Simulation summary

Q: What does HSE give for Ca7IrN6 (Ibam)?
A: The theoretical direct gap Eg^dir is 1.27 eV.

Task: estimate the HSE result for Rb3SrNb4(PO4)8 (Cm).
Answer: theoretical direct gap Eg^dir 1.07 eV and mass per unit volume 3.21 g/cc

Q: What does HSE give for SrFeTi(PO4)3 (R3c)?
A: The theoretical direct gap Eg^dir is 4.05 eV.

Task: estimate the HSE result for Ag2ZnSiO4 (P21).
Answer: theoretical direct gap Eg^dir 2.50 eV